Simulation summary

Calculations on Bi1 Sc6 Si2 (Immm) with r2SCAN yield an E_form of -0.6 eV/atom.